DFT-r2SCAN gives GaRa3O5 [No. 140] a net spin magnetisation including spin-orbit coupling of 0.95 μB per formula unit.